Simulation summary

| compound | space group | method | enthalpy of formation [eV per atom] |
|---|---|---|---|
| LaRhSn2 | Cmcm | r²SCAN | -0.84 |
| Zr2S5 | P21/m | r²SCAN+rVV10 | -1.58 |
| Ca2H2Se | I4/mmm | HSE06 | -1.20 |
| Y2Ni2O5 | P-1 | r²SCAN+U | -2.64 |